Ba2CaCrO6 (Fm-3m)
functional: DFT-r2SCAN
magnetic moment per atom: 0.00 μB per atom

SrCrF8 (P2/m)
functional: DFT-HSE06
calculated bandgap energy: 0.00 eV

Hg2P2Se6 (P-1)
functional: DFT-HSE06
calculated minimum vertical gap between the valence and conduction bands: 2.00 eV

zinc-blende CdTe (F-43m), +1.5% uniaxial strain along [001]
functional: DFT-PBEsol
bulk modulus: 41 GPa
expt.: unstrained CdTe (F-43m): bulk modulus 42.1 GPa